Computed values

r2SCAN+rVV10 predicts that tetragonal FeRu3Ga4 (P4/mmm) (remark: another spin order may be lower) has a total magnetic moment per formula unit of 2.59 μ_B. r2SCAN predicts that orthorhombic bismuth trifluoride has a total magnetic moment per formula unit of 0.00 μ_B. r2SCAN+rVV10 predicts that 1T-TaS2 (P-3m1) has a total magnetic moment per formula unit of 0.00 μ_B. r2SCAN+rVV10 predicts that tetragonal LiBe2GaSe4 (I-42m) has a total magnetic moment per formula unit of 0.00 μ_B. PBEsol gives Li7Ge2 (P-3m1) a total magnetic moment per formula unit of 0.00 μ_B. PBE gives tetragonal Nb5Ni4Cu4 (I4/m) a total magnetic moment per formula unit of 0.00 μ_B. PBEsol predicts that cubic Rb2RuBr6 (Fm-3m) (remark: other calculations of this phase find no net moment) has a total magnetic moment per formula unit of 2.00 μ_B. r2SCAN+rVV10 predicts that Sc3InSe6 (P-6m2) has a total magnetic moment per formula unit of 0.00 μ_B.